Simulation summary

rhombohedral CdSnO<sub>3</sub> (R3c)
functional: PBEsol
unit-cell volume (hexagonal axes, 30 atoms): 372.5 Å³

rhombohedral LiBiTiSnO<sub>6</sub> (R3)
functional: PBEsol
unit-cell volume (hexagonal axes, Z = 6): 713.1 Å³